| Formula | Space group | Method | Unit cell volume [Å³] | Number of atoms in the cell |
|---|---|---|---|---|
| InGa4PAs4 | Cm | r²SCAN | 465.6 | 20 |